Compound  Symmetry  Method  Calculated smallest direct band-gap energy Eg,dir [eV]  Calculated band gap including spin-orbit coupling [eV]
Li5H4F  R-3m, no. 166  HSE06  4.71  4.71